A vacancy of Ge next to interstitial F in zinc-blende SiGe [F-43m] (an ordered alloy) was studied in HSE06 hybrid DFT (remark: v_Ge–F_i can rearrange into a lower defect), where its (1-/2-) level relative to the valence band maximum equals 1.03 eV and its (1-/2-) level's depth below the conduction band minimum equals 0.07 eV. Within r2SCAN meta-GGA, CaCu2S2 [I41/amd, No. 141] is found to have a dE_g/dP of -58.5 meV/GPa, a computed change in band gap per unit volumetric strain of 2.76 eV, a computed change in the smallest direct energy gap per unit volumetric strain of 2.76 eV and a bulk modulus B of 47.3 GPa. Ta5AlSi2 [I4/mcm, No. 140] was studied in LDA+SOC, where its D(E) averaged from about 0.4 eV below to about 0.4 eV above E_F equals 0.274 states/eV per atom. Within r2SCAN meta-GGA, SmOCl [P4/nmm] (at 600 K) is found to have a cubic-to-harmonic force ratio in percent at classical thermal displacements of 20, a percentage contribution of four-phonon processes to the scattering of heat-carrying phonons of 16 and an off-diagonal contribution to lattice thermal conductivity in percent of 7.